First-principles data

r2SCAN run on Pd5Se4 (P2_1/c) finished: magnetic moment per formula unit = 0.00 μB
WC run on AlFe2Mo (Fm-3m) (remark: not the ground state) finished: magnetic moment per formula unit = 0.76 μB
r2SCAN run on Fe21V2B6 (Fm-3m) finished: magnetic moment per formula unit = 45.71 μB
PBE run on CrMnSe2 (P-3m1) (remark: not the ground state) finished: magnetic moment per formula unit = 7.53 μB
r2SCAN+U run on FeV(BO3)2 (R-3) finished: magnetic moment per formula unit = 3.0 μB
r2SCAN run on Ga5FeOs4 (P4/mmm) (remark: another spin order may be lower) finished: magnetic moment per formula unit = 2.4 μB
r2SCAN run on TaF (R-3m) finished: magnetic moment per formula unit = 0.00 μB
optB86b-vdW run on Pt3Co (Pm-3m) finished: magnetic moment per formula unit = 2.88 μB